DFT results

[DFT-LDA] La2MnCuSi4 (space group Amm2, No. 38) (remark: another spin order may be lower): total magnetic moment per formula unit = 2.07 μB
[GGA-PBEsol] Sr8Co3MnGa4As4O12 (space group P-42m): net moment = 0.00 μB/formula unit